DFT results

Q: What does DFT (r2SCAN) give for Sc6As5Se (#12)?
A: The bulk modulus is 92 GPa.

Task: estimate the r2SCAN+rVV10 result for LaHCl2 (#160).
Answer: energy above hull 0.0 meV/atom, cohesive energy 4.46 eV/atom and density 3.87 g/cm³

Q: What does r2SCAN+rVV10 with HSE06 band edges give for R-3m Ba3V2O8(0001) on P63/mmc InGaO3(0001)?
A: The valence offset (film less substrate) is 2.96 eV and the conduction offset (film less substrate) is 5.01 eV.

Task: estimate the hybrid DFT (HSE06) result for AsPSe4 (#15).
Answer: calculated band gap 1.45 eV

Task: estimate the Boltzmann equation in PET-MAD, on a structure that the potential relaxed and DFT didn't result for Ba2TiO4 (P21/c) (temperature: 300).
Answer: mean lattice thermal conductivity at 300 K by the Boltzmann equation in a learned potential 1.21 W/(m K), lattice thermal conductivity in its best direction at 300 K by the Boltzmann equation in a learned potential 1.45 W/(m K), lattice thermal conductivity in its worst direction at 300 K by the Boltzmann equation in a learned potential 1.07 W/(m K), ratio of the best direction's lattice thermal conductivity to the worst's at 300 K by the Boltzmann equation in a learned potential 1.34, mean lattice thermal conductivity with one isotope of each element at 300 K by the Boltzmann equation in a learned potential 1.22 W/(m K) and mean width of the phonons, as a share of their frequency, at 300 K by the Boltzmann equation in a learned potential 4.87 %

Task: estimate the DFT (r2SCAN) result for PdAu3Be4 (Im-3m).
Answer: bulk modulus 167 GPa

Task: estimate the r2SCAN+rVV10 result for a bilayer with BiITe on top of ZrSSe.
Answer: binding energy 12.74 meV/Å², spacing 3.531 Å and interface dipole -0.138 eV

Q: What does r2SCAN+rVV10 with HSE06 band edges give for the V_{Sn} defect in 2H-stannic sulfide?
A: The zero phonon line (hole capture at charge +1) is 1.41 eV and the mean phonon energy (hole capture at charge +1) is 17 meV.

Q: What does DFT (r2SCAN) give for FeRh5Pt6 (#71)?
A: The plasma frequency is 3.28 eV, the rms Fermi velocity is 2.21 ×10⁵ m/s, the resistivity times mean free path is 11.4 ×10⁻¹⁶ Ω m², the lowest plasma frequency is 2.83 eV, the highest plasma frequency is 3.53 eV and the resistivity times mean free path along best axis is 10.3 ×10⁻¹⁶ Ω m².

Task: estimate the DFT (r2SCAN) result for the (101) surface of ZrFe4Al8 (I4/mmm) (ending in ZrFe2Al2 over Al).
Answer: work function 4.25 eV

Q: What does DFT (r2SCAN) give for FeCoGa2 (#123) (remark: the magnetic order is undecided)?
A: The magnetic moment is 0.00 μB/atom.

Task: estimate the r2SCAN+U result for Rb2NiPd2O6 (#12).
Answer: Curie Weiss temperature -4.2 K

Q: What does DFT (r2SCAN) give for K3Sr2TaO6 (C2/m)?
A: The hole mass (along a) is 3.2 m_e, the hole mass (along b) is 3.9 m_e and the hole mass (normal to the ab plane) is 16 m_e.

Q: What does DFT (r2SCAN) give for W2Co3Cu (R-3m)?
A: The density is 13.54 g/cm³, the mean distance to the nearest neighbour is 2.481 Å, the lattice constant a is 4.671 Å, the lattice constant c is 11.84 Å and the mean distance from the W site to its 16 nearest neighbours is 2.801 Å.

Q: What does r2SCAN+U give for ZnCo3F8 (C222)?
A: The magnetisation is 0.22 T.

Task: estimate the r2SCAN+U result for LiTiV2O6 (#1).
Answer: effective density of valence states at 300 K 4.7e+20 per cm³, distance to the next valence band of its spin 0.15 eV and distance to the valence top of the other spin 2.19 eV

Task: estimate the r2SCAN with HSE06 band edges result for the V_{Li} defect in LiPrO2 (#14) (remark: further charges may be stable).
Answer: emission width at 300 K (electron capture at charge 0) 0.61 eV

Task: estimate the DFT (r2SCAN) result for SrLa2Te2F4 (#139) (with the lattice vectors of SrLa2Se2F4).
Answer: calculated band gap 0.86 eV

Q: What does DFT (r2SCAN) give for Li3NbO3 (#148)?
A: The magnetic moment is 0.05 μB/atom.

Task: estimate the DFT (r2SCAN) result for γ-manganese tetraphosphide.
Answer: largest longitudinal e 0.13 C/m², largest longitudinal d 0.5 pC/N, largest shear d 0.9 pC/N, size of hydrostatic d 0.4 pC/N, largest longitudinal g 2.5 mV m/N and largest thickness coupling k2 0.0 %

Task: estimate the DFT (r2SCAN) result for LaMg2Zn2Sn2 (R-3m).
Answer: unscreened plasma energy of free electrons 4.40 eV, least unscreened plasma energy over polarisations 2.74 eV, lowest plasmon 12.46 eV, sunlight absorbed by an opaque piece 40 %, daylight through a 10 nm film 15 % and width of hyperbolic range 0.00 eV

Q: What does hybrid DFT (HSE06) give for the (11-20) surface of Ba2PtSi (R3m) (8.6 Å film)?
A: The density of states within about 0.2 eV of the Fermi level is 0.798 states/eV per atom.

Task: estimate the DFT (r2SCAN) result for SrLaOsO6 (#163).
Answer: formation energy -2.28 eV/atom

Task: estimate the DFT (r2SCAN) result for Rb2Bi2(SeO3)3F2 (Cm) (remark: signs depend on the cell's orientation).
Answer: ions' part of the Pockels coefficient (r62) -19.1 pm/V, ions' part of the Pockels coefficient (r42) 11.7 pm/V, ions' part of the Pockels coefficient (r23) 4.66 pm/V, ions' part of the Pockels coefficient (r21) -4.20 pm/V, ions' part of the Pockels coefficient (r53) -2.66 pm/V and ions' part of the Pockels coefficient (r31) -2.58 pm/V